First-principles data

formula  symmetry  method  wavelength of the dip in reflectivity [nm]  reflectivity at the dip wavelength [%]
La3Mg3Ga8 intermetallic  Immm, no. 71  DFT (r2SCAN)  540  59
CuP2 (copper phosphide)  Pna21, no. 33  DFT (r2SCAN)  490  23
YTi4Rh5 intermetallic  P4/mmm, no. 123  DFT (r2SCAN)  560  44
MgTi3N4 (magnesium titanium nitride)  Cmmm, no. 65  DFT (r2SCAN)  610  16
BaAu2SnBi intermetallic  P21/m, no. 11  r2SCAN+rVV10  520  49
Ba4Bi2N (barium bismuth nitride)  I4/mmm, no. 139  r2SCAN+rVV10  400  29
LaMgPd4Sn2  R-3m  DFT (r2SCAN)  420  34
Mn2Al intermetallic  I4/mmm, no. 139  DFT (r2SCAN)  420  44
Na3Ba7Pt2 intermetallic  Cmmm, no. 65  DFT (r2SCAN)  410  26
RbMnRuAs2 (rubidium manganese ruthenium arsenide)  I-4m2, no. 119  DFT (r2SCAN)  520  32
La2Ni3CuSb4 (lanthanum nickel copper antimonide)  P-4m2, no. 115  DFT (r2SCAN)  390  42
ScPd6Al intermetallic  P4/mmm, no. 123  DFT (r2SCAN)  740  52
Hf6NiSn2 intermetallic  P-62m, no. 189  DFT (r2SCAN)  430  42
Sc2FeCuC  P4/mmm  DFT (r2SCAN)  410  39
BaIr2Sn2 intermetallic  I4/mmm, no. 139  DFT (r2SCAN)  630  42
CuAl2Se4 (copper aluminum selenide)  I-42m, no. 121  DFT (r2SCAN)  720  8
MgPd6Si4  P-6m2  DFT (r2SCAN)  510  47
Mg2NiIn intermetallic  P63/mmc, no. 194  DFT (r2SCAN)  510  53
Sc4SbAsTe2  P2/m, no. 10  DFT (r2SCAN)  480  32
SrAg2GaGe (strontium silver gallium germanide)  Imm2, no. 44  DFT (r2SCAN)  660  49
Sc4CoGa12  Im-3m  DFT (r2SCAN)  460  56
TiNiPdPt intermetallic  I-4m2, no. 119  DFT (r2SCAN)  400  63
SrCa2Pd intermetallic  Pnma, no. 62  DFT (r2SCAN)  410  34
PtCuAl4 intermetallic  P4/mmm, no. 123  DFT (r2SCAN)  470  26
BaPdGa4 intermetallic  Pmma, no. 51  DFT (r2SCAN)  620  55
La2AuC2  C2/c  DFT (r2SCAN)  440  19
Sc4PtGa12 intermetallic  Im-3m, no. 229  DFT (r2SCAN)  460  54
Sc2MgRh  Immm  DFT (r2SCAN)  440  44
La5Rh3In2 intermetallic  I213, no. 199  DFT (r2SCAN)  650  45
Ca3Ag2Ge4 (calcium silver germanide)  C2/m, no. 12  DFT (r2SCAN)  550  37
Sr2Cu3InGa4 intermetallic  P-4m2, no. 115  DFT (r2SCAN)  410  43
ZrRuPtZn  F-43m  DFT (r2SCAN)  520  43